orthorhombic indium aluminum phosphide In5AlP6 (space group Pmm2, #25) / r2SCAN / unit-cell volume: 297.0 Å³ / number of atoms in the cell: 12
tetragonal copper niobium oxide Cu5NbO4 (space group P4/n, #85) / r2SCAN / unit-cell volume (20 atoms): 258.6 Å³
gallium nitride GaN / PBEsol / unit-cell volume (Z = 2): 45.48 Å³
tetragonal Mg-Ni-Zn-Au compound Mg2Ni8ZnAu (space group P-4m2, #115) / PBEsol / unit-cell volume: 147.7 Å³ / number of formula units Z: 1
MnRhO4 (space group Cmmm) / r2SCAN / unit-cell volume (Z = 2): 117.7 Å³
FeB-type HfSi (space group Pnma) / PBEsol / unit-cell volume: 133.7 Å³ / number of atoms in the cell: 8 / volume per atom: 16.71 Å³
tetragonal Zr-Ta-Fe compound ZrTa2Fe3 (space group P4/mmm, #123) / PBEsol / unit-cell volume (6 atoms): 86.20 Å³ / volume per atom: 14.37 Å³
rhombohedral ordered Hg0.5Cd0.5S0.5Se0.5 (space group R3m, #160) / PET-OMat-S (machine-learned potential) / unit-cell volume (hexagonal axes, 12 atoms): 340.9 Å³ / volume per atom: 28.41 Å³
CsBe4Sb3 (space group P4/mmm) / SevenNet-0 (machine-learned potential) / unit-cell volume (8 atoms): 188.1 Å³
HfNbN (space group Cmmm) / HISS / unit-cell volume (Z = 4): 171.1 Å³ / volume per atom: 14.26 Å³
trigonal Ca2Ga2O2Se3 (space group P-3m1, #164) / r2SCAN+rVV10 / unit-cell volume: 186.7 Å³ / number of atoms in the cell: 9 / volume per atom: 20.74 Å³
D022-TiGa3 (space group I4/mmm) / PBE / unit-cell volume: 127.2 Å³ / number of atoms in the cell: 8
trigonal ordered Cd0.5Zn0.5Te (space group P3m1, #156) / Stillinger-Weber (force field) / unit-cell volume (4 atoms): 124.1 Å³
orthorhombic gold copper gallium telluride AuCu2GaTe4 (space group Pmm2, #25) / PBEsol / unit-cell volume (8 atoms): 213.2 Å³
rhombohedral cadmium tin telluride Cd2Sn7Te10 (space group R3m, #160) / r2SCAN / unit-cell volume (hexagonal axes): 1911 Å³ / number of formula units Z: 3
B1 CaS / PBEsol / unit-cell volume: 179.3 Å³ / number of atoms in the cell: 8 / volume per atom: 22.42 Å³